Computed values

When DyCuOSe [P4/nmm, #129] is calculated with HSE06 (remark: other calculations of this phase find no net moment), the total magnetic moment per formula unit is 5.0 μ_B.
When MgTi6Ru6Al2Bi2 [I-4m2, #119] is calculated with PBEsol, the total magnetic moment per formula unit is 0.00 μ_B.
We ran LDA on Fe2CoPd [P4/mmm] (remark: another spin order may be lower) and found that its total magnetic moment per formula unit is 7.63 μ_B.
When FeCrO3 [R-3] is calculated with r2SCAN+rVV10, the total magnetic moment per formula unit is 2.0 μ_B.
We ran r2SCAN on Zr2Cr3Si5 [P1, #1] and found that its total magnetic moment per formula unit is 0.00 μ_B.
When SbCrNbO6 [P321, #150] is calculated with PBE+U (remark: another spin order may be lower), the total magnetic moment per formula unit is 4.00 μ_B.
We ran r2SCAN on Y3IrGa3 [C2/m, #12] and found that its total magnetic moment per formula unit is 0.00 μ_B.
We ran PBE+U on cubic double perovskite strontium chromium rhenium oxide (remark: doubtful) and found that its total magnetic moment per formula unit is 1.00 μ_B.
When MgVMo3N6 [P6322, #182] is calculated with PBEsol, the total magnetic moment per formula unit is 1.01 μ_B.
When TiNbCoAl3 [Amm2, #38] is calculated with PBEsol (remark: another spin order may be lower), the total magnetic moment per formula unit is 0.71 μ_B.
We ran LDA on RuCo3Ni2 [Amm2, #38] (remark: another spin order may be lower) and found that its total magnetic moment per formula unit is 4.94 μ_B.
When PbSnF4 [P4/mmm] is calculated with r2SCAN, the total magnetic moment per formula unit is 0.00 μ_B.